First-principles data

| compound | space group | functional | result |
|---|---|---|---|
| Cd2MnTe3 | I-4m2, No. 119 | HSEsol | computed direct band gap 2.08 eV; computed electronic band gap Eg with SOC included 1.88 eV; mass density 5.55 g cm⁻³; energy relative to competing phases 3 meV atom⁻¹ |
| TaOSe | P2_1/c, No. 14 | r2SCAN+rVV10 | E_f -1.9 eV/atom |